Calculated properties

At the r2SCAN level, In3HfO6 (space group R-3) shows a Fermi-surface variation of the superconducting energy gap Δ calculated with r2SCAN of 16 %, a r2SCAN superconducting coherence length in the clean limit of 66 nm, a clean-limit London penetration depth (r2SCAN) of 113 nm, a r2SCAN product λ⟨ω²⟩ of EPC constant and mean square phonon frequency of 640 meV² and a logarithmic average phonon frequency ω_log of 22.9 meV.